First-principles data

Sn7Ge (I-42m) / r2SCAN meta-GGA / volume: 26.5 Å³/atom
OsTlH2Br8 (No. 12) / r²SCAN+rVV10 / mean Bader charge (Tl): 0.74 e / mean Bader charge (Os): 1.25 e / mean Bader charge (H): 0.21 e / mean Bader charge (Br): -0.30 e
Cd2Si2AsP3 (C2), holes / HSE06 with spin–orbit coupling / Seebeck coefficient at 600 K (doping 1e+18 per cm³): 593 μV/K / Seebeck coefficient at 600 K (doping 1e+19 per cm³): 401 μV/K / Seebeck coefficient at 600 K (doping 1e+20 per cm³): 242 μV/K / Seebeck coefficient at 600 K (doping 1e+21 per cm³): 124 μV/K
Fr3CeP2O8 (No. 164) / r²SCAN+U / electron effective mass: 28.00 m_e
non-crystalline germanium-tellurium (37 at.% Ge and 63 at.% Te) / r²SCAN with HSE06's shift (remark: a learned potential made the glass; this method failed a lab check: Tauc gap, between like materials) / computed Tauc gap: 0.468 eV
CaRu6P4 (P-6m2) / r2SCAN meta-GGA / formation energy: -0.71 eV/atom
IrMnBi2O8 (No. 65) / r²SCAN+U / computed band gap: 0.00 eV
PbSe2 (No. 140) / HSE06 hybrid DFT / volume: 27.1 Å³/atom